Calculated properties

Within r²SCAN with HSE06 band edges, As vacancy in InAl3As4 (P-43m) is found to have a N_unpaired (q = +3) of 0.00, a N_unpaired (q = +1) of 0.00, a N_unpaired (q = 0) of 1, a N_unpaired (q = -1) of 0.00, a N_unpaired (q = -2) of 1 and a N_unpaired (q = -3) of 0.00.
Within r²SCAN with HSE06 band edges, a B substitutional on Si (BSi) in tetragonal SiO₂ (I4̄2d) (remark: further charges may be stable) is found to have a N_unpaired (q = 0) of 1 and a N_unpaired (q = -1) of 0.00.
A Hf vacancy (VHf) in tetragonal Hf₂Ba₃O₇ (I4/mmm) was studied in r²SCAN with HSE06 band edges, where its N_unpaired (q = -3) equals 1 and its N_unpaired (q = -4) equals 0.00.
An Al-on-N antisite (AlN) in monoclinic ordered Sc₀.₂₅Al₀.₇₅N (Cm) (2a (0.3, 0, 0.29)) was studied in r²SCAN with HSE06 band edges, where its N_unpaired (q = +4) equals 0.00, its N_unpaired (q = 0) equals 2, its N_unpaired (q = -1) equals 1 and its N_unpaired (q = -2) equals 0.00.
Within r²SCAN with HSE06 band edges, N vacancy in Ba(N3)2 (P21/m) (site 2e at 0.78 0.25 0.58) (remark: From another starting structure this defect rearranged the whole cell, so a lower form exists, its energies are upper limits, and its levels may be wrong) is found to have a N_unpaired (q = +1) of 0.00, a N_unpaired (q = 0) of 1 and a N_unpaired (q = -1) of 2.
Within r²SCAN+rVV10 with HSE06 band edges, a N substitutional on Se (NSe) in monoclinic ZrSe₃ (P2₁/m) (Wyck. 2e, frac. coords [0.61, 0.25, 0.83]) is found to have a N_unpaired (q = 0) of 1 and a N_unpaired (q = -1) of 0.00.
Within r²SCAN with HSE06 band edges, a Be vacancy (VBe) in tetragonal Be₂SrN₂ (I4/mcm) is found to have a N_unpaired (q = +4) of 0.00, a N_unpaired (q = +3) of 1, a N_unpaired (q = +2) of 0.00, a N_unpaired (q = 0) of 2, a N_unpaired (q = -1) of 1 and a N_unpaired (q = -2) of 0.00.
Within r²SCAN with HSE06 band edges, a Cd vacancy (VCd) in tetragonal BeCdS₂ (I4̄2d) (remark: further charges may be stable) is found to have a N_unpaired (q = +4) of 0.00, a N_unpaired (q = +2) of 0.00, a N_unpaired (q = 0) of 0.00, a N_unpaired (q = -1) of 1 and a N_unpaired (q = -2) of 0.00.
Within r²SCAN with HSE06 band edges, a Si-on-Zn antisite (SiZn) in monoclinic Zn₂Si₂As₃P (C2) is found to have a N_unpaired (q = +2) of 0.00, a N_unpaired (q = +1) of 1 and a N_unpaired (q = 0) of 0.00.
As vacancy in Ba2GeAs2 (P21/c) (site 4e at 0.24 0.1 0.67) was studied in r²SCAN+rVV10 with HSE06 band edges, where its N_unpaired (q = +1) equals 0.00, its N_unpaired (q = 0) equals 1 and its N_unpaired (q = -1) equals 0.00.
Within r²SCAN+rVV10 with HSE06 band edges, interstitial H in CaHAsO4·H2O (Pbcn) is found to have a N_unpaired (q = +1) of 0.00, a N_unpaired (q = 0) of 1 and a N_unpaired (q = -1) of 0.00.
A N substitutional on Se (NSe) in monoclinic GeAsSe (C2/m) was studied in r²SCAN+rVV10 with HSE06 band edges, where its N_unpaired (q = 0) equals 1 and its N_unpaired (q = -1) equals 0.00.